Compound; Space group; Functional; Result
CsCl-type cobalt monoaluminide; -; MACE-MPA-0 (machine-learned potential); "volume of the unit cell 23.16 Å³; number of formula units Z 1"
Li2MgCdBi2; P-4m2; r2SCAN+rVV10; "volume of the unit cell 156.1 Å³; number of atoms in the cell 6; volume per atom 26.02 Å³"
orthorhombic praseodymium orthoborate; -; r2SCAN; "volume of the unit cell 240.6 Å³; number of formula units Z 4; volume per atom 12.03 Å³"
chromic anhydride (CrO3); No. 160; PBE; "volume of the unit cell (hexagonal axes) 219.2 Å³; number of formula units Z 3"